DFT results

Crystal & Space group & Theory & 3d-projected local density of states at the Fermi level per eV per nickel atom & 5d-projected local density of states at the Fermi level per eV per platinum atom & 3d-projected local density of states at the Fermi level per eV per zinc atom \\
\hline
tetragonal NiPt$_9$Zn$_2$ intermetallic & P4/mmm & r2SCAN meta-GGA & 1.72 & 0.86 & 0.009 \\